Computed values

DFT (PBEsol) run on Mg₂Sc₂Pt₃ in R3̄m finished: volume of the conventional unit cell (hexagonal axes) = 383.0 Å³, number of formula units Z = 3
DFT (PBEsol) run on Pb₄Er₄HgTe₁₁ in C2/m finished: conventional cell volume (40 atoms) = 1280 Å³
r2SCANh run on Sr₂₃AgW₇ReO₄₈ in P1̄ finished: conventional cell volume = 1169 Å³, number of atoms in the cell = 80
r2SCAN meta-GGA run on Cu₃Ni in Pmm2 finished: cell volume V = 44.60 Å³, number of formula units Z = 1
GFN1-xTB (tight binding) run on Ga₃In₂P₅ in R3m finished: unit cell volume (hexagonal axes) = 710.9 Å³, number of formula units Z = 3
rev-vdW-DF2 run on In₄Se₃S in P3m1 finished: conventional cell volume = 232.3 Å³, number of formula units Z = 1
r2SCAN meta-GGA run on Cs2SeBrF6 in Fm-3m finished: cell volume V (Z = 4) = 895.0 Å³, volume per atom = 22.37 Å³
DFT-LDA run on Sc₂AlN₃ in Pmmm finished: unit cell volume = 120.4 Å³, number of formula units Z = 2, volume per atom = 10.03 Å³
PET-MAD-S 1.6 (machine-learned potential) run on PoAl₂S₄ in I4/m finished: unit cell volume = 344.2 Å³, number of atoms in the cell = 14
MEAM (force field) run on Mn₃Ni₅ in Im3̄m finished: unit cell volume (16 atoms) = 183.7 Å³
r2SCAN meta-GGA run on Ba(O2)3 in C2/c finished: volume of the conventional unit cell (Z = 4) = 455.6 Å³, volume per atom = 16.27 Å³
MACE-MPA-0 (machine-learned potential) run on La₃Li₃Bi₄ in I4̄3d finished: unit-cell volume (Z = 4) = 1078 Å³
PET-MAD-S 1.6 (machine-learned potential) run on Bi₃Sb₂Se in P3̄m1 finished: cell volume (Z = 1) = 184.1 Å³
PET-OMat-S (machine-learned potential) run on Zn₃S₂Te in I4̄m2 finished: conventional cell volume (12 atoms) = 277.5 Å³, volume per atom = 23.13 Å³
vdW-DF2 run on Sb₂I₂F₁₁ in C2 finished: unit cell volume = 573.8 Å³, number of atoms in the cell = 30
r2SCAN+rVV10 run on Nb3VO6(SO4)4 in P-1 finished: volume of the unit cell (Z = 2) = 885.0 Å³
r2SCAN meta-GGA run on Ba₂GeNAs in P2₁/m finished: cell volume V (10 atoms) = 269.6 Å³
r2SCAN meta-GGA run on Hf3Sn2O8 in P21/c finished: unit cell volume (52 atoms) = 702.0 Å³
r2SCAN+rVV10 run on Ba₈Y₃BiSb₄O₂₄ in Pm3̄m finished: unit cell volume = 603.6 Å³, number of atoms in the cell = 40
r2SCAN meta-GGA run on KAg₃O₂ in Ibam finished: unit cell volume (24 atoms) = 434.6 Å³
HSE06 hybrid DFT run on Au₂AgSn in P4/mmm finished: cell volume = 77.20 Å³, number of atoms in the cell = 4
HSE06 hybrid DFT run on Li₂SiSe₂S in Cc finished: conventional cell volume (24 atoms) = 521.1 Å³
DFT (PBEsol) run on ZrMoP2 in Imm2 finished: cell volume V = 127.8 Å³, number of atoms in the cell = 8
DFT (PBEsol) run on Al3GaO6 in Pc finished: cell volume = 172.5 Å³, number of formula units Z = 2, volume per atom = 8.623 Å³
r2SCAN+U run on K2MnV2O7 in C2/m finished: conventional cell volume (Z = 2) = 378.0 Å³
vdW-DF run on Si₂CGe in Pmm2 finished: unit cell volume (4 atoms) = 66.72 Å³
CHGNet 0.3.0 (machine-learned potential) run on BiRuFe₂O₆ in R3 finished: conventional cell volume (hexagonal axes) = 365.1 Å³, number of formula units Z = 3
HSE06 hybrid DFT run on LiSc₄Co₂ in R3̄m (remark: doubtful: it relaxed to a cell whose proportions differ from the given one's by over 8%) finished: conventional cell volume (hexagonal axes) = 373.0 Å³, number of atoms in the cell = 21
DFT (PBEsol) run on TaRuAgCu in Pmmm finished: conventional cell volume (Z = 1) = 58.44 Å³
EAM (force field) run on TaNi in P4/nmm finished: conventional cell volume = 56.76 Å³, number of atoms in the cell = 4
r2SCAN meta-GGA run on Au3Cu3Sn5Bi in P3m1 finished: unit cell volume = 255.3 Å³, number of atoms in the cell = 12
HSEsol run on Mn₂GaAlSi₂ in P4mm finished: conventional cell volume = 69.60 Å³, number of formula units Z = 1, volume per atom = 11.60 Å³